r2SCAN+U run on CoGaCrO4 (space group P4122), at 600 K finished: heat-carrier mean free path (median) = 84 nm, median speed of heat-carrying phonons = 4.0 km/s, median phonon lifetime (heat-carrying modes) = 16 ps
r2SCAN run on HfNiSi (space group F-43m), at 300 K finished: heat-carrier mean free path (median) = 440 nm, median speed of heat-carrying phonons = 3.1 km/s, median phonon lifetime (heat-carrying modes) = 130 ps
r2SCAN+rVV10 run on Al2Se2S (space group Imm2, no. 44), at 300 K finished: heat-carrier mean free path (median) = 74 nm, median speed of heat-carrying phonons = 2.4 km/s, median phonon lifetime (heat-carrying modes) = 26 ps
r2SCAN+rVV10 run on In3AsTe3 (space group Cm, no. 8), at 600 K finished: heat-carrier mean free path (median) = 11 nm, median speed of heat-carrying phonons = 1.3 km/s, median phonon lifetime (heat-carrying modes) = 8.9 ps
r2SCAN run on GeSi3O8 (space group P3221), at 300 K finished: heat-carrier mean free path (median) = 41 nm, median speed of heat-carrying phonons = 3.5 km/s, median phonon lifetime (heat-carrying modes) = 11 ps
r2SCAN run on L21 AlMnCo2, at 600 K finished: heat-carrier mean free path (median) = 23 nm, median speed of heat-carrying phonons = 3.6 km/s, median phonon lifetime (heat-carrying modes) = 5.9 ps
r2SCAN run on Sr11Ir4O24 (space group I41/a), at 300 K finished: heat-carrier mean free path (median) = 32 nm, median speed of heat-carrying phonons = 2.6 km/s, median phonon lifetime (heat-carrying modes) = 9.8 ps
r2SCAN run on NaP2 (space group C2/m, no. 12), at 300 K finished: heat-carrier mean free path (median) = 7.5 nm, median speed of heat-carrying phonons = 2.6 km/s, median phonon lifetime (heat-carrying modes) = 2.6 ps
r2SCAN+rVV10 run on ZnBa2Sb2 (space group Ibam, no. 72), at 300 K finished: heat-carrier mean free path (median) = 23 nm, median speed of heat-carrying phonons = 1.7 km/s, median phonon lifetime (heat-carrying modes) = 11 ps
r2SCAN+rVV10 run on Sr2ZnBiAs (space group Cmc21), at 600 K finished: heat-carrier mean free path (median) = 11 nm, median speed of heat-carrying phonons = 1.8 km/s, median phonon lifetime (heat-carrying modes) = 6.1 ps
r2SCAN+U run on WAlO4 (space group Cmmm, no. 65), at 600 K finished: heat-carrier mean free path (median) = 22 nm, median speed of heat-carrying phonons = 4.0 km/s, median phonon lifetime (heat-carrying modes) = 5.0 ps
r2SCAN run on Zr2N2S (space group P63/mmc, no. 194), at 300 K finished: heat-carrier mean free path (median) = 37 nm, median speed of heat-carrying phonons = 3.5 km/s, median phonon lifetime (heat-carrying modes) = 9.5 ps
r2SCAN run on C15 V2Ta (space group Fd-3m, no. 227), at 600 K finished: heat-carrier mean free path (median) = 34 nm, median speed of heat-carrying phonons = 2.4 km/s, median phonon lifetime (heat-carrying modes) = 13 ps
r2SCAN run on MoYB4 (space group Pbam, no. 55), at 600 K finished: heat-carrier mean free path (median) = 79 nm, median speed of heat-carrying phonons = 5.0 km/s, median phonon lifetime (heat-carrying modes) = 16 ps
r2SCAN run on ErNaSe2 (space group R-3m, no. 166), at 600 K finished: heat-carrier mean free path (median) = 7.9 nm, median speed of heat-carrying phonons = 1.7 km/s, median phonon lifetime (heat-carrying modes) = 4.8 ps
r2SCAN+rVV10 run on SrP (space group P-62m), at 300 K finished: heat-carrier mean free path (median) = 43 nm, median speed of heat-carrying phonons = 2.7 km/s, median phonon lifetime (heat-carrying modes) = 13 ps